PdNiSi₂ (space group Pmc2₁, orthorhombic), (1 1 0)-oriented surface by r²SCAN (remark: on (110), with the saddle 0.36 eV below the gas) -> kinetic barrier to dissociative adsorption of H₂S gas with the r2SCAN meta-GGA 0.00 eV